Calculations on HfTe₃ (hafnium tritelluride) (P2₁/m, #11) (non-spin-polarized) with r²SCAN+rVV10 yield an E_form of -0.73 eV/atom.

Calculations on amorphous GeAsTe (atomic ratio Ge:As:Te = 36:22:42) with r²SCAN with HSE06's shift (remark: a learned potential made the glass; this method failed a lab check: Tauc gap, between like materials) yield a calculated Tauc band gap of 0.503 eV.